HSE06+D3(BJ) predicts that Zr₃TiS₈ (R3̄m) (under an applied pressure of 8 GPa) has a calculated smallest direct gap of 0.323 eV.
GFN1-xTB (tight binding) gives AlB₃P₄ (R3m) a calculated smallest direct gap of 0.421 eV.